First-principles data

r²SCAN + SOC predicts that holes in hexagonal As1 Na1 Sr1 (space group P-62m) has a thermoelectric power at 300 K and a carrier density of 1e+18 cm⁻³ of 435 μV K⁻¹, a thermoelectric power at 300 K and a carrier density of 1e+19 cm⁻³ of 244 μV K⁻¹, a thermoelectric power at 300 K and a carrier density of 1e+20 cm⁻³ of 96 μV K⁻¹ and a thermoelectric power at 300 K and a carrier density of 1e+21 cm⁻³ of 62 μV K⁻¹. r²SCAN + SOC predicts that electrons in 1:2 ordered perovskite Ba3CaTa2O9 has a thermoelectric power at 300 K and a carrier density of 1e+18 cm⁻³ of -476 μV K⁻¹, a thermoelectric power at 300 K and a carrier density of 1e+19 cm⁻³ of -284 μV K⁻¹, a thermoelectric power at 300 K and a carrier density of 1e+20 cm⁻³ of -142 μV K⁻¹ and a thermoelectric power at 300 K and a carrier density of 1e+21 cm⁻³ of -79 μV K⁻¹. HSE06 + SOC predicts that electrons in monoclinic Ag2 Ge1 Hg1 S3 Se1 (space group Cm) has a thermoelectric power at 300 K and a carrier density of 1e+18 cm⁻³ of -246 μV K⁻¹, a thermoelectric power at 300 K and a carrier density of 1e+19 cm⁻³ of -89 μV K⁻¹ and a thermoelectric power at 300 K and a carrier density of 1e+20 cm⁻³ of -26 μV K⁻¹.